formula & space group & functional & result \\
\hline
La$_6$NbNi & P4/nmm, No. 129 & DFT (r2SCAN) & unit cell volume (16 atoms) 522.2 Å³ \\
KBCN & Ima2, No. 46 & r2SCAN+rVV10 & unit cell volume (32 atoms) 573.8 Å³ \\